Computed values

SnCdTeSe (P4/mmm)
functional: GGA-PBEsol
unit cell volume (4 atoms): 106.3 Å³

In2Li3Se4F (#8)
functional: r²SCAN
unit cell volume: 937.6 Å³
number of atoms in the cell: 40
volume per atom: 23.44 Å³